Simulation summary

Al₂SrO₄ (C2); r2SCAN meta-GGA (remark: signs depend on the cell's orientation); Pockels tensor component r43 -1.37 pm/V; Pockels tensor component r22 -1.19 pm/V; Pockels tensor component r32 -1.01 pm/V; Pockels tensor component r12 -0.57 pm/V; Pockels tensor component r41 0.52 pm/V; Pockels tensor component r63 0.42 pm/V
KLiMnBr6 (P312); r²SCAN+U+rVV10; density of states effective mass for electrons 7.9 mₑ; effective density of states in the conduction band at 300 K 5.6e+20 per cm³; energy offset of the next same-spin conduction band 0.04 eV; energy separation to the opposite-spin conduction band minimum 2.30 eV; hole mass 4.5 mₑ; valence band DOS mass 6.9 mₑ
AlCu₂ (Fm3̄m); HSE06 hybrid DFT; volume per atom 15.3 Å^3/atom
amorphous Hf60Al40 oxynitride with 41% N; r²SCAN+rVV10 (remark: a learned potential made the glass); density d 7.72 g cm⁻³
La₂OSeF₂ (R3̄m); HSE06 hybrid DFT; calculated minimum direct band gap 4.01 eV; calculated band gap including spin-orbit coupling 3.63 eV; calculated minimum direct band gap with spin-orbit coupling 3.87 eV
Ti₃ZrS₇Se (P3m1); rVV10 (remark: without LO-TO splitting); top zone-centre optical mode 360 cm^-1
Ir₅CoMo₂ (Amm2); r2SCAN meta-GGA; calculated band gap including spin-orbit coupling 0.00 eV
Mg3O2(TeO3) (Cmc21); r²SCAN+rVV10; formation energy from the elements -2.25 eV per atom
Al₂BaTe₄ (Cccm); r²SCAN+rVV10; m*h,b 0.69 mₑ; effective mass of holes in the a direction 0.85 mₑ; effective mass of holes in the c direction 1.1 mₑ
CrCoNiO₄ (P4₁22); r²SCAN+U shifted to the HSE06 gap; ordinary refractive index at 589 nm 3.13; refractive index for 589 nm light polarised parallel to the c-axis 3.03
K2LiScI2Br4 (I4/m), +1.5% biaxial strain in the (110) plane, other dimensions held; DFT (PBEsol); lowest zone-center optical phonon frequency (negative if imaginary) 12.60 cm^-1; mean electronic dielectric constant ε∞ 3.800; n∞ (orientational average) 1.949
Ni₃Ge₂ (Cmcm); r2SCAN meta-GGA; ρλ figure of merit along the worst transport axis 14.3 ×10⁻¹⁶ Ω m²
wurtzite InSb, [11̄00], [0001] shear strain component = +1.8%; M06-2X; calculated min. direct gap 2.790 eV [observed: unstrained InSb (zincblende, F-43m): band gap = 0.17 eV (300 K)]
Tl₃Tm₅ (P6₃/mcm); r2SCAN meta-GGA; density of electronic states at εF 1.00 per eV per atom
SnSc₂Te (P4/nmm); r2SCAN meta-GGA; formation energy from the elements -0.96 eV per atom
AsSe2 (C2); r²SCAN + SOC; thermopower of the undoped material at 600 K assuming DOS-proportional scattering 522 μV K⁻¹; thermopower of the undoped material at 900 K assuming DOS-proportional scattering 352 μV K⁻¹
IrMn₃Ta₂ (R3̄m); r2SCAN meta-GGA; Vzz(Ta) -7.14 ×10²¹ V/m²; Ta-site field-gradient asymmetry parameter 0.58; magnitude of e²qQ/h at the Ta site 547 MHz; position of the highest-frequency peak in the tantalum NQR spectrum 113 MHz; Vzz(Mn) -3.25 ×10²¹ V/m²
LiCd3 (P63/mmc); r2SCAN meta-GGA; mean Bader atomic volume of lithium 3.8 Å3; mean Bader atomic volume of cadmium 24.8 Å3
GaZn₂Pd₄Zr (P4/mmm); r2SCAN meta-GGA; Drude plasma energy ħΩ_p 5.26 eV; Fermi velocity vF (rms) 6.04 ×10⁵ m/s; ρ·λ 11.7 ×10⁻¹⁶ Ω m²; ωp,min 4.01 eV; largest principal plasma frequency 5.79 eV; electrical resistivity times electron mean free path (ρ·λ) for transport along the best axis 10.1 ×10⁻¹⁶ Ω m²
IrBiF₈ (P2₁/m); r²SCAN+rVV10; formation energy from the elements -2.04 eV per atom
Na₂GeTeS₄ (I4̄); r²SCAN shifted to the HSE06 gap; static refractive index n(0) 2.56; electronic part of the relative permittivity (εel) 6.56; refractive index n (λ = 589 nm) 2.83; static electronic birefringence 0.562; birefringence (λ = 589 nm) 0.774; optical absorption edge at 1 μm⁻¹ (direct transitions only) 2.72 eV
La2Pt9Ga16 (Immm); r2SCAN meta-GGA; N(EF) including spin-orbit coupling 0.32 per eV per atom
Bi₂SnHg (Pmmn); DFT (PBEsol); formation energy from the elements 0.03 eV per atom
Tc₂AcO₈Br (C2/m); r²SCAN + SOC; valence-band spin-splitting energy 0.00 meV; k-linear spin-splitting coefficient of the valence band 0.00 eV Å; spin-splitting energy ΔE (CB) 0.00 meV; spin-splitting strength α in the conduction band 0.00 eV Å
Rh₂LaB₂O (I4/mmm); HSE06 hybrid DFT; lowest zone-center optical phonon frequency (negative if imaginary) 115.7 cm^-1
ordered MgGa₃.₇₅Al₀.₂₅ (P4/mmm); r2SCAN meta-GGA; real part ε1 of the complex permittivity for 633 nm light -50; imaginary part of the dielectric function at 633 nm 21
Ni₂Co₂Fe (R3m); MACE-MPA-0 (machine-learned potential); formation energy from the elements 0.03 eV per atom
MoTa₃ (Fm3̄m); HSE06 hybrid DFT; calculated band gap 0.00 eV
Sr6P3N (R-3), electrons; HSE06 + SOC; 900 K Seebeck coefficient when doped to 1e+18 carriers per cubic centimeter -464 μV K⁻¹; 900 K Seebeck coefficient when doped to 1e+19 carriers per cubic centimeter -270 μV K⁻¹; 900 K Seebeck coefficient when doped to 1e+20 carriers per cubic centimeter -108 μV K⁻¹
Zr2RuAl3 (P63/mmc); r2SCAN meta-GGA; shear modulus 93.0 GPa; Young's modulus E 230 GPa; Poisson's coefficient ν 0.24; ρ_calc 5.90 g cm⁻³; B 145 GPa; universal elastic anisotropy index 0.10
Y₃LuO₆ (C2), oxygen self-interstitial, defect formation energy minimized over growth conditions; r²SCAN with HSE06 band edges; defect formation enthalpy with the Fermi energy at midgap 0.33 eV
CuIn3P2Te2 (P-4m2), holes; HSE06 + SOC; 300 K Seebeck coefficient when doped to 1e+18 carriers per cubic centimeter 350 μV K⁻¹; 300 K Seebeck coefficient when doped to 1e+19 carriers per cubic centimeter 182 μV K⁻¹; 300 K Seebeck coefficient when doped to 1e+20 carriers per cubic centimeter 95 μV K⁻¹; 300 K Seebeck coefficient when doped to 1e+21 carriers per cubic centimeter 42 μV K⁻¹